Calculated properties

evGW0 from r2SCAN predicts that Ti3Sn7O20 [Cmmm] has a lowest direct quasiparticle bandgap at the evGW₀ level of 4.56 eV.